Computed values

* Sr2FeSbO6 (space group C2/m): r2SCAN+U theoretical bandgap energy 2.49 eV
* BaAg2GaTe4 (space group I-42m): r2SCAN+rVV10 450 nm reflectance 34 %, 550 nm reflectance 28 %, 633 nm reflectance 26 %, 650 nm reflectance 25 %